{"formula": "monoclinic RbNaPu2I8", "sg": "#10", "xc": "r²SCAN+U", "unit cell volume [Å³]": 565.9, "number of formula units Z": 1}
{"formula": "rhombohedral In4AuSb5", "sg": "#160", "xc": "HSE", "unit cell volume (hexagonal axes) [Å³]": 1013, "number of atoms in the cell": 30}